Computed values

## Bi5Ca3 in No. 119
r2SCAN+rVV10 results
resistivity times mean free path along worst axis: 50.6 ×10⁻¹⁶ Ω m²

## AgCu6Pd in No. 123
r2SCAN results
resistivity times mean free path along worst axis: 11.3 ×10⁻¹⁶ Ω m²

## BiGaSnTe in No. 160
r2SCAN+rVV10 results
resistivity times mean free path along worst axis: 622 ×10⁻¹⁶ Ω m²

## Mg5NiAg in P4/mmm
r2SCAN results
resistivity times mean free path along worst axis: 10.1 ×10⁻¹⁶ Ω m²

## AsAu2Ba2Sn in No. 187
r2SCAN results
resistivity times mean free path along worst axis: 575 ×10⁻¹⁶ Ω m²
spin polarisation of current: -14 %

## Au3Pd3Ti2 in No. 155
r2SCAN results
resistivity times mean free path along worst axis: 17.4 ×10⁻¹⁶ Ω m²

## AgBi2SbTe4 in P2/m
r2SCAN+rVV10 results
resistivity times mean free path along worst axis: 15.0 ×10⁻¹⁶ Ω m²

## Au2Cs2ORb4 in No. 139
r2SCAN results
resistivity times mean free path along worst axis: 41.2 ×10⁻¹⁶ Ω m²

## Al9Hf2Li in No. 123
r2SCAN results
resistivity times mean free path along worst axis: 14.8 ×10⁻¹⁶ Ω m²

## CRhRu2Sc in No. 123
r2SCAN results
resistivity times mean free path along worst axis: 18.3 ×10⁻¹⁶ Ω m²

## Ca2Pd3Sn2 in No. 160
r2SCAN results
resistivity times mean free path along worst axis: 16.0 ×10⁻¹⁶ Ω m²

## As4S3SiY8 in No. 166
r2SCAN results
resistivity times mean free path along worst axis: 27.2 ×10⁻¹⁶ Ω m²

## PbPd6Th in No. 123
r2SCAN results
resistivity times mean free path along worst axis: 36.0 ×10⁻¹⁶ Ω m²

## VFe14Ge in Cmmm
r2SCAN results
resistivity times mean free path along worst axis: 15.5 ×10⁻¹⁶ Ω m²
spin polarisation of current: 53 %

## Hf2In5Mg in No. 55
r2SCAN results
resistivity times mean free path along worst axis: 19.3 ×10⁻¹⁶ Ω m²

## Ca4N2Sn3Sr3 in No. 65
r2SCAN results
resistivity times mean free path along worst axis: 606 ×10⁻¹⁶ Ω m²

## InY2 in No. 62
r2SCAN results
resistivity times mean free path along worst axis: 48.9 ×10⁻¹⁶ Ω m²
spin polarisation of current: -5 %

## Sr2AgAu6Zn in C2/m
r2SCAN results
resistivity times mean free path along worst axis: 27.9 ×10⁻¹⁶ Ω m²

## CaPt2Sc2 in No. 139
r2SCAN results
resistivity times mean free path along worst axis: 19.6 ×10⁻¹⁶ Ω m²

## Mn2Se6Ti in No. 12
r2SCAN+rVV10 results
resistivity times mean free path along worst axis: 972 ×10⁻¹⁶ Ω m²

## NbTe4Ti in No. 10
r2SCAN+rVV10 results
resistivity times mean free path along worst axis: 65.6 ×10⁻¹⁶ Ω m²

## Ni2Rh3V3 in No. 47
r2SCAN results
resistivity times mean free path along worst axis: 21.3 ×10⁻¹⁶ Ω m²

## AlGaLa2 in No. 123
r2SCAN results
resistivity times mean free path along worst axis: 30.5 ×10⁻¹⁶ Ω m²

## Li3Pt4Ti in No. 139
r2SCAN results
resistivity times mean free path along worst axis: 15.5 ×10⁻¹⁶ Ω m²

## BaZn2Ga in Amm2
r2SCAN results
resistivity times mean free path along worst axis: 27.7 ×10⁻¹⁶ Ω m²

## Ga4Rh2Sr3 in No. 12
r2SCAN results
resistivity times mean free path along worst axis: 65.0 ×10⁻¹⁶ Ω m²

## Ca6Ga5Zn in No. 65
r2SCAN results
resistivity times mean free path along worst axis: 16.9 ×10⁻¹⁶ Ω m²

## Ag8Al2Sn in No. 12
r2SCAN results
resistivity times mean free path along worst axis: 12.1 ×10⁻¹⁶ Ω m²

## P4SeY5 in No. 71
r2SCAN results
resistivity times mean free path along worst axis: 45.0 ×10⁻¹⁶ Ω m²

## Ir5Mn in No. 38
r2SCAN results
resistivity times mean free path along worst axis: 13.7 ×10⁻¹⁶ Ω m²

## CuRhSc3 in No. 63
r2SCAN results
resistivity times mean free path along worst axis: 17.9 ×10⁻¹⁶ Ω m²

## BiIn12Sn3 in No. 123
r2SCAN results
resistivity times mean free path along worst axis: 14.8 ×10⁻¹⁶ Ω m²